[r²SCAN] AlTaY (#129): ε_2 at 0.5 eV excluding the intraband (Drude) term = 48, ε_2 at 0.75 eV excluding the intraband (Drude) term = 38, ε_2 at 1 eV excluding the intraband (Drude) term = 30, ε_2 at 1.25 eV excluding the intraband (Drude) term = 29, ε_2 at 1.5 eV excluding the intraband (Drude) term = 22, ε_2 at 2 eV excluding the intraband (Drude) term = 16
[r²SCAN] Ag4ScZn5 (#123): partial DOS of Sc 3d states at E_F per eV and Sc atom = 1.31, partial DOS of Ag 4d states at E_F per eV and Ag atom = 0.037, partial DOS of Zn 3d states at E_F per eV and Zn atom = 0.007
[r²SCAN] fluorite CaF2: largest principal value of the r2SCAN BTE lattice thermal conductivity tensor at 300 K = 10.93 W/m·K
[HSE06] GeMg2N4Sn (#31), V_Sn center (remark: further charges may be stable): (0/1+) thermodynamic transition level above the valence band edge = 1.96 eV, (0/1+) thermodynamic transition level below the conduction band edge = 0.77 eV, (2−/0) thermodynamic transition level above the valence band edge = 2.30 eV, (2−/0) thermodynamic transition level below the conduction band edge = 0.43 eV
[r2SCAN with spin–orbit coupling] Al2Ge4Sr3 (#12), holes (remark: The undoped crystal's own electrons and holes change the coefficient by 10 μV/K or more up to 10¹⁹ per cm³ at 300 K, up to 10²⁰ at 600 K and up to 10²⁰ at 900 K, and the second set's often at heavier doping and lower temperature too. Those values, of which some even have their sign reversed, hang on the overlap, and on giving electrons and holes the same relaxation time. r2SCAN can close a real gap. HSE06 gives these bands no gap): thermopower at 600 K for a doping level of 1e+18 cm⁻³ = -4 μV/K, thermopower at 600 K for a doping level of 1e+19 cm⁻³ = 10 μV/K, thermopower at 600 K for a doping level of 1e+20 cm⁻³ = 86 μV/K, thermopower at 600 K for a doping level of 1e+21 cm⁻³ = 56 μV/K
[HSE06] rutile GeO2 (#136), Si_Ge–Ga_Ge center: (0/1+) thermodynamic transition level above the valence band edge = 0.02 eV, (0/1+) thermodynamic transition level below the conduction band edge = 3.72 eV, (1−/0) thermodynamic transition level above the valence band edge = 0.35 eV, (1−/0) thermodynamic transition level below the conduction band edge = 3.39 eV
[r2SCAN shifted to the HSE06 gap] AuLaO (#166): calculated blueshift of the absorption onset from the bandgap = 0.82 eV, direct absorption onset at α = 10 μm⁻¹ = 1.76 eV, α_dir(589 nm) = 18 per μm, limiting efficiency of a 0.5-micrometre-thick solar cell based on the direct absorption spectrum = 12.0 %
[r2SCAN+D3(BJ)] B3 MgSe, +3% (001) biaxial strain, out-of-plane dimension fixed: lowest q = 0 optical phonon frequency ν_opt (minus sign if imaginary) = 251.6 1/cm, average ε_∞ = 4.239, isotropically averaged refractive index n(λ → ∞) = 2.059, linear birefringence (e-ray index minus o-ray index) = -0.006 [experiment: unstrained MgSe (halite type, Fm-3m): refractive index = 2.48 (at 589 nm); unstrained MgSe (rock-salt, Fm-3m): electronic permittivity = 5.95]
[r²SCAN] ordered Ge3.5Si1.5C2 (#160): lowest q = 0 optical phonon frequency ν_opt (minus sign if imaginary) = 48.08 1/cm
[r²SCAN] NbTa3W (#12): unscreened plasma energy of the conduction electrons = 6.49 eV, smallest principal Drude plasma energy ħω_p = 6.36 eV, lowest-energy plasmon = 23.19 eV, negative of the ratio of the real to the imaginary part of the permittivity at 633 nm = 0.01, solar energy absorption of an opaque layer = 33 %, luminous transmittance of a 10 nm thick film = 27 %
[HSE03+SOC] Hf4S4Se6Ti (#156), V_Hf× center (site 3 of 4), calculated in a cell of 45 atoms: calculated largest E_g near the Fermi energy = 0.225 eV, calculated ε(lowest unoccupied) − ε(highest occupied) = 0.225 eV
[HSE06+D3(BJ)] S2V3 (#139), at p = 1.5 GPa: lowest q = 0 optical phonon frequency ν_opt (minus sign if imaginary) = 124.3 1/cm